DFT results

Formula & Space group & Method & Result \\
\hline
TiAu4 & Pnma & GGA-PBEsol & unit cell volume 331.0 Å³; number of atoms in the cell 20; volume per atom 16.55 Å³ \\
Ag2CdSnS4 & I-42m & PBEsol+D3 & unit cell volume 374.1 Å³; number of formula units Z 2; volume per atom 23.38 Å³ \\